r²SCAN run on BiAs2S4 in P1 finished: refractive indices for light polarised (at θ = 51° from z and φ = 98° from x) = 2.883, refractive indices for light polarised (at θ = 78° from z and φ = −162° from x) = 3.092, refractive indices for light polarised (at θ = 41° from z and φ = −58° from x) = 3.278